Calculated properties

trigonal Cd3S2Se (space group #156)
functional: GGA-PBEsol
cell volume V (6 atoms): 155.5 Å³

monoclinic BaSrIrAl (space group #8)
functional: GGA-PBEsol
unit cell volume (Z = 2): 268.6 Å³

LiZn2InSe4 (space group I-42m)
functional: GGA-PBE
unit-cell volume: 400.7 Å³
number of formula units Z: 2

LiHo3GeS7 (space group P63)
functional: r²SCAN
volume of the unit cell (Z = 2): 481.9 Å³